Computed values

| compound | symmetry | case | method | remark | E_bind (single Mg interstitial) [eV] |
|---|---|---|---|---|---|
| Fe2Co3 | I4/mmm | Mg interstitial | r2SCAN meta-GGA | with one Co atom pushed out of its site, with the framework broken | -5.44 |